DFT results

formula & symmetry & system & functional & remark & result \\
\hline
TiZrSe$_4$ & No. 12 & - & LDA & - & average DOS within approximately ±0.2 eV of the Fermi level 0.184 states/eV per atom \\
PbCd2SeTe2 & I4/mmm & - & LDA & - & average DOS within approximately ±0.2 eV of the Fermi level 0.331 states/eV per atom \\
RhPd5 & Cmmm & (100) surface, 7.7 Å film & r2SCAN+D3(BJ)-ATM & doubtful & average DOS within approximately ±0.2 eV of the Fermi level 1.976 states/eV per atom \\
ScTe2 & Immm & +1% uniaxial strain along [010] & PBEsol & - & average DOS within approximately ±0.2 eV of the Fermi level 0.364 states/eV per atom; σ (uniaxial, tension positive) 1.291 GPa \\
Mo$_3$V$_2$ & No. 166 & - & r2SCAN & - & average DOS within approximately ±0.2 eV of the Fermi level 0.585 states/eV per atom \\
CdGe$_3$C$_2$ & No. 156 & - & MVS & - & average DOS within approximately ±0.2 eV of the Fermi level 0.293 states/eV per atom \\
Ni3Au3Sn2 & Pm & -0.8% biaxial strain in the (001) plane & vdW-DF-cx & - & average DOS within approximately ±0.2 eV of the Fermi level 0.529 states/eV per atom \\
CuO & No. 131 & - & HSE06 & - & average DOS within approximately ±0.2 eV of the Fermi level 0.366 states/eV per atom; mean Fermi speed 4.148 10⁵ m/s \\
SrLi4Ge3 & P4/mmm & - & r2SCAN & - & average DOS within approximately ±0.2 eV of the Fermi level 0.438 states/eV per atom; shear modulus (VRH average) 19.67 GPa; VRH Young's modulus 48.75 GPa; single-crystal elastic constant C11 56.31 GPa; single-crystal elastic constant C12 21.80 GPa; single-crystal elastic constant C13 20.14 GPa \\
In$_2$GaAsBi$_2$ & No. 119 & - & r2SCAN+SOC & - & average DOS within approximately ±0.2 eV of the Fermi level 0.080 states/eV per atom \\
In$_4$NP$_2$As & No. 160 & - & HSE06 & - & average DOS within approximately ±0.2 eV of the Fermi level 0.042 states/eV per atom; shear modulus (VRH average) 31.51 GPa; VRH Young's modulus 82.70 GPa; single-crystal elastic constant C11 115.4 GPa; single-crystal elastic constant C12 52.11 GPa; single-crystal elastic constant C13 44.88 GPa \\
Zn$_3$CuBa & No. 107 & constrained to the BaPtZn$_3$ lattice & PBEsol & - & average DOS within approximately ±0.2 eV of the Fermi level 0.622 states/eV per atom; intraband plasma frequency ω$_p$ (isotropic average) 5.112 eV; free-carrier plasma energy in the ab plane 5.491 eV; free-carrier plasma energy in the c direction 4.252 eV; ρ$_{0λ}$ averaged over transport directions 11.86 10⁻¹⁶ Ω m²; ρλ figure of merit for basal-plane transport 10.18 10⁻¹⁶ Ω m² \\
LaTi2BiO6 & I4mm & - & r2SCAN & doubtful: two programs disagree under PBEsol & average DOS within approximately ±0.2 eV of the Fermi level 0.341 states/eV per atom \\
Co2Pt & - & (001) film, about 11 Å thick & WC & - & average DOS within approximately ±0.2 eV of the Fermi level 1.256 states/eV per atom; largest local spin magnetic moment μ$_{spin}$ 1.981 μB \\
AgPd$_2$Hf & No. 123 & - & HSE12s & - & average DOS within approximately ±0.2 eV of the Fermi level 0.260 states/eV per atom; mean Fermi speed 8.279 10⁵ m/s \\
Ru$_2$PtCuAl$_2$ & Cmmm & - & HSE06 & - & average DOS within approximately ±0.2 eV of the Fermi level 0.480 states/eV per atom \\
PdSbAs & No. 31 & - & r2SCAN & - & average DOS within approximately ±0.2 eV of the Fermi level 0.371 states/eV per atom \\
GaPt$_2$Zr$_2$(010) surface & No. 15 & 8.4 Å thick & PBEsol & - & average DOS within approximately ±0.2 eV of the Fermi level 0.843 states/eV per atom \\
TiInSeS & R3m & on the lattice of ZrInSeS & PBEsol & - & average DOS within approximately ±0.2 eV of the Fermi level 0.712 states/eV per atom; mean Fermi speed 2.987 10⁵ m/s \\
Ga$_2$Ti$_3$HfN$_2$ & No. 156 & - & optPBE-vdW & - & average DOS within approximately ±0.2 eV of the Fermi level 0.403 states/eV per atom \\
HfAuCuIn & F-43m & - & HSE06 & - & average DOS within approximately ±0.2 eV of the Fermi level 0.279 states/eV per atom; mean Fermi speed 8.601 10⁵ m/s \\
RhFeTi$_4$ & No. 123 & under uniaxial strain of -0.5% in the [110] direction & WC & - & average DOS within approximately ±0.2 eV of the Fermi level 0.856 states/eV per atom \\
Sn$_2$CuAu$_2$Ni & No. 71 & - & TM & - & average DOS within approximately ±0.2 eV of the Fermi level 0.418 states/eV per atom \\
Fe2PtAl3 & P4/mmm & -2% uniaxial strain along [100] & LDA & - & average DOS within approximately ±0.2 eV of the Fermi level 0.721 states/eV per atom; spin polarisation of the electronic states near the Fermi level -33.59 %; largest local spin magnetic moment μ$_{spin}$ 0.255 μB \\
CoTi$_2$ & No. 140 & constrained to the Zr$_2$Co lattice & PBEsol & - & average DOS within approximately ±0.2 eV of the Fermi level 1.432 states/eV per atom \\
θ-TaN & - & [1$\bar{1}$00], [11$\bar{2}$0] shear strain component = +6.75% & PBEsol & - & average DOS within approximately ±0.2 eV of the Fermi level 0.040 states/eV per atom; ΔE vs. the undeformed cell 35.91 meV atom⁻¹; shear stress τ 16.28 GPa \\
LiAgSc$_2$ & No. 63 & - & LAK & - & average DOS within approximately ±0.2 eV of the Fermi level 0.912 states/eV per atom \\
Au$_5$Si & No. 12 & - & OFR2 & - & average DOS within approximately ±0.2 eV of the Fermi level 0.281 states/eV per atom \\
In$_2$ZnMg$_6$ & No. 189 & - & PBEsol & - & average DOS within approximately ±0.2 eV of the Fermi level 0.449 states/eV per atom \\
InCu$_4$Co & No. 216 & - & mBEEF & doubtful: the cells may be in different spin or electronic states, so their differences needn't come from the stated change & average DOS within approximately ±0.2 eV of the Fermi level 1.011 states/eV per atom; spin polarisation of the electronic states near the Fermi level -61.63 %; largest local spin magnetic moment μ$_{spin}$ 1.814 μB \\
BiCa & - & (10$\bar{1}$0)-oriented film, thickness of about 13 Å, with substitution of the outermost Ca by Mg & rev-vdW-DF2 & - & average DOS within approximately ±0.2 eV of the Fermi level 0.499 states/eV per atom \\
VIr3 & Pm-3m & (311) surface, 3.4 Å film & HSE12s & - & average DOS within approximately ±0.2 eV of the Fermi level 0.706 states/eV per atom \\